Simulation summary

- Ca₄ZrN₄ in P-1, triclinic: r2SCAN meta-GGA CBM effective mass 0.47 m₀
- Lu₂Mo₄O₁₅ in P2₁/c, monoclinic: r2SCAN meta-GGA CBM effective mass 4.50 m₀